DFT results

HSE06 run on chalcopyrite MgSnAs2 finished: theoretical band gap Eg = 1.25 eV
DD-RSH-CAM run on CsSbF4 (cesium tetrafluoroantimonate(III)) (space group Pbam), point defect V(F), site 4g at 0.11 0.72 0 finished: (+1/-1) thermodynamic transition level above the valence band edge = 5.47 eV, (+1/-1) thermodynamic transition level below the conduction band edge = 2.65 eV
r2SCAN run on Y2Pd5Pt (space group Pbam) finished: unscreened Drude plasma energy = 4.48 eV, smallest eigenvalue of the unscreened plasma frequency tensor = 4.25 eV, lowest plasmon energy ħω_pl = 0.97 eV, width of the transparent region above the plasmon frequency = 0.00 eV, solar absorptance αs (opaque) = 50 %, luminous transmittance of a 10 nm thick film = 18 %
SevenNet-0 (machine-learned potential) run on Ag4Ba2SrCaBi4 (space group C2/m) (remark: without LO-TO splitting) finished: ω_max(Γ) = 121 1/cm
r2SCAN+rVV10 run on C4H2KN3O (space group P21/c) finished: electric field gradient (EFG) Vzz at potassium nuclei = 1.19 ×10²¹ V/m², asymmetry parameter of the electric field gradient at K = 0.63, abs(CQ) for K = 1.73 MHz, max. NQR freq. (K) = 0.921 MHz, electric field gradient (EFG) Vzz at oxygen nuclei = -12.8 ×10²¹ V/m², asymmetry parameter of the electric field gradient at O = 0.83
r2SCAN run on monoclinic zirconia, H(i)–Cl(O) pair finished: metastable (+4/+3) thermodynamic transition level above the valence band edge = -0.36 eV, metastable (+3/+2) thermodynamic transition level above the valence band edge = -0.31 eV, metastable (+2/+1) thermodynamic transition level above the valence band edge = 3.85 eV, metastable (+1/0) thermodynamic transition level above the valence band edge = 2.24 eV
r2SCAN+rVV10 with HSE06 band edges run on I-42d CdSiAs2(110) on P4/mmm K2PtCl4(111) finished: valence-band offset (film minus the substrate) = 1.59 eV, conduction-band offset (film minus the substrate) = -0.0230 eV
r2SCAN run on V2Co2Pd (space group P4/mbm) finished: ε′(633 nm) = 14, imaginary part of the relative permittivity at 633 nm = 37